Computed values

| Compound | Space group | System | Functional | Remark | Result |
|---|---|---|---|---|---|
| Na3WO4F | Pnma | - | r2SCAN meta-GGA | - | centroid of the Na-projected phonon DOS 194 1/cm; centroid of the W-projected phonon DOS 191 1/cm; centroid of the O-projected phonon DOS 438 1/cm; centroid of the F-projected phonon DOS 253 1/cm |
| corundum (Al2O3) | - | C_Al–Y_Al pair | HSE06 hybrid DFT | - | net magnetic moment of the defect with charge +2 1 μ_B; net magnetic moment of the defect with charge +1 0 μ_B; net magnetic moment of the defect with charge 0 1 μ_B; net magnetic moment of the defect with charge -1 0 μ_B |
| NiTeSe4 | C2/m | - | r2SCAN+rVV10 | - | elastic stiffness C44 22.1 GPa; elastic stiffness C55 9.3 GPa; elastic stiffness C66 5.8 GPa; elastic stiffness C15 0.9 GPa; elastic stiffness C25 -1.6 GPa; elastic stiffness C35 -5.6 GPa |
| Cu2BaSiTe4 | I222 | - | HSE06+SOC | - | electrical conductivity per relaxation time σ/τ of the undoped material at 300 K 1.1e-05 ×10¹⁸ per Ω m s; electrical conductivity per relaxation time σ/τ of the undoped material at 600 K 0.0088 ×10¹⁸ per Ω m s; electrical conductivity per relaxation time σ/τ of the undoped material at 900 K 0.10 ×10¹⁸ per Ω m s |
| Sc6TeSe2S3 | C2/m | - | r2SCAN meta-GGA | - | plasma frequency 2.97 eV; RMS Fermi velocity 3.82 ×10⁵ m/s; ρλ 24.1 ×10⁻¹⁶ Ω m²; minimum unscreened plasma frequency 1.74 eV; ħω_p (max) 3.44 eV; resistivity scaling figure of merit ρλ for the best axis 18.5 ×10⁻¹⁶ Ω m² |
| Sc2GeTe4 | C2/m | point defect Mg_Sc, in the growth limit that most favours this defect | r2SCAN+rVV10 with HSE06 band edges | - | defect formation energy at mid-gap 0.01 eV |
| ZnIr3Ca3 | Cmcm | - | r2SCAN meta-GGA | - | unscreened Drude plasma energy 2.97 eV; lowest of the three principal unscreened plasma energies 2.88 eV; lowest plasmon excitation energy 11.79 eV; fraction of incident sunlight absorbed by an opaque specimen 50 %; visible transmittance T_vis at a film thickness of 10 nm 27 %; hyperbolic window width 0.00 eV |
| CaFe2O4-type In2SrO4 | - | neutral point defect v_Sr, strontium-rich environment | r2SCAN meta-GGA | - | variation of the total magnetic moment 0.0 μ_B |
| Ca6Ge2O | Fm-3m | - | r2SCAN meta-GGA | - | mean Bader atomic volume of calcium 15.6 Å³; mean Bader atomic volume of germanium 49.4 Å³; mean Bader atomic volume of oxygen 15.3 Å³ |
| SnAgNaBr6 | P312 | - | r2SCAN+rVV10 | - | ab-plane hole mass 2.4 m_e; c-axis hole mass m_h,c 2.0 m_e |
| SnIn2Y | P4/mmm | - | r2SCAN meta-GGA | - | per-atom electron population of the occupied Sn(5s) states 1.4; E_F-referenced center of mass of the occupied Sn 5s partial DOS -7.22 eV; per-atom electron population of the occupied Sn(5p) states 2.5; E_F-referenced center of mass of the occupied Sn 5p partial DOS -3.04 eV |
| BiInV2O8 | P-3m1 | - | r2SCAN meta-GGA | - | mean Bader atomic volume of bismuth 17.7 Å³; mean Bader atomic volume of indium 12.1 Å³; mean Bader atomic volume of vanadium 7.7 Å³; mean Bader atomic volume of oxygen 16.4 Å³ |
| La2RhGa7 | P-4m2 | - | r2SCAN meta-GGA | - | ρλ along the worst axis 39.5 ×10⁻¹⁶ Ω m² |
| In5AtBr4 | C2/m | - | r2SCAN+rVV10 | - | energy above hull (E_hull) 60 meV atom⁻¹; density 5.42 g/cm3; formation energy per atom including spin-orbit coupling -0.587 eV/atom |
| Cr2PO4I | P21/c | - | r2SCAN+U | - | per-atom electron population of the occupied Cr(3d) states 4.4; occupied Cr 3d band center relative to the valence band maximum -1.84 eV; per-atom electron population of the occupied P(3p) states 1.0; occupied P 3p band center relative to the valence band maximum -7.75 eV; per-atom electron population of the occupied O(2p) states 5.1; occupied O 2p band center relative to the valence band maximum -5.55 eV |
| Ni3IrB2 | C2/m | (110) face, film thickness 10.1 Å | r2SCAN meta-GGA | - | mean nearest-neighbour distance 2.010 Å; extent of the slab's atomic coordinates along the surface normal 8.720 Å; shortest interatomic distance d_min 1.940 Å |
| GeBiTe2Se | C2 | - | rVV10 | - | Hill shear modulus 12.54 GPa; Young's modulus E in the Hill approximation 32.38 GPa; largest normal-mode wavenumber at the simulation cell's Brillouin-zone center 271.8 1/cm; energy of mixing ΔE_mix (reference states: GeBiTe3 and GeBiSe3, both in space group P-31m) 7.030 meV atom⁻¹; ν (Hill average) 0.290 |
| Cu7Pt4Co | P2/m | - | MACE-MPA-0 (machine-learned potential) | - | Hill shear modulus 58.28 GPa; Young's modulus E in the Hill approximation 157.3 GPa; largest normal-mode wavenumber at the simulation cell's Brillouin-zone center 211.9 1/cm; energy of mixing ΔE_mix (reference states: Co5Cu7 and Pt5Cu7, both in space group Cmmm) -30.05 meV atom⁻¹; ν (Hill average) 0.349; polycrystalline longitudinal sound velocity 4.342 km/s |
| CrScSr3O6 | R-3c | - | HSE06 hybrid DFT | - | calculated minimum direct band gap 4.66 eV |
| ZrSc2N3 | P-3m1 | - | DFT (PBEsol) | - | room-temperature resistivity 16 μΩ cm |
| RhScF6 | R-3 | self-trapped hole polaron | r2SCAN meta-GGA | - | energy gain of the trapped state over the delocalized state 1.03 eV; energy level above the valence band maximum 2.15 eV; structural distortion energy ΔE_dist 1.12 eV; hopping barrier 0.37 eV |
| Nb2AlLuO8 | Cm | - | HISS | - | calculated VBM–CBM gap 5.5 eV |
| β-NbBiO4 | - | point defect Nb_i | HSE06 hybrid DFT | further charges may be stable | trap level E_t − E_v (5+/4+) 2.49 eV; trap depth E_c − E_t (5+/4+) 1.36 eV; trap level E_t − E_v (4+/3+) 2.70 eV; trap depth E_c − E_t (4+/3+) 1.15 eV; trap level E_t − E_v (3+/+) 2.87 eV; trap depth E_c − E_t (3+/+) 0.97 eV |
| rock-salt SrS | Fm-3m | interstitial S, in the growth that favours it most | r2SCAN+rVV10 with HSE06 band edges | - | defect formation energy at mid-gap 1.64 eV |
| Ca2BaGe3O9 | P-1 | - | r2SCAN meta-GGA | - | calculated VBM–CBM gap 4.0 eV |
| Ir2RuLa6Cl3 | C2/m | Mössbauer hyperfine parameters of 193Ir | r2SCAN+rVV10 | - | δ_IS (Ir, rel. to Ir metal) 3.80 mm/s |
| BaFe2Nb4O14 | P-1 | - | r2SCAN+U | - | minimum niobium–oxygen bond distance d_min 1.81 Å; minimum iron–oxygen bond distance d_min 1.97 Å; minimum barium–oxygen bond distance d_min 2.70 Å |
| BaGe6N8 | Imm2 | at 600 K | r2SCAN meta-GGA | - | cubic force at classical thermal amplitudes (% of harmonic) 19; Γ_4ph as a percentage of Γ_total for heat-carrying phonons 14; off-diagonal contribution to lattice thermal conductivity in percent 9 |
| YbCaAsCl | R3m | - | r2SCAN+rVV10 | - | partial DOS of Ca 3d states at E_F per eV and Ca atom 0.013; partial DOS of Yb 5d states at E_F per eV and Yb atom 0.012; partial DOS of Yb 4f states at E_F per eV and Yb atom 1.46; partial DOS of As 4s states at E_F per eV and As atom 0.00; partial DOS of As 4p states at E_F per eV and As atom 0.012; partial DOS of Cl 3p states at E_F per eV and Cl atom 0.002 |
| Cd2Cu2Ca3P4 | P-3m1 | - | r2SCAN meta-GGA | - | elastic constant C33 101.8 GPa; elastic constant C44 40.98 GPa; ν (Hill average) 0.228; polycrystalline longitudinal sound velocity 5.438 km/s; transverse sound velocity v_t of the polycrystalline aggregate 3.227 km/s; elastic Debye temperature θ_D 391.0 K |
| HfCdK2Te4 | P2/m | - | r2SCAN+rVV10 | - | E_f -1.0 eV/atom |
| Pt3IrBa8 | R-3m | - | r2SCAN+rVV10 | - | N(E_F) with SOC 0.47 per eV per atom |